{"formula": "Ag2Gd", "sg": "I4/mmm", "xc": "vdW-DF2", "spin moment of Gd [μB]": 6.93}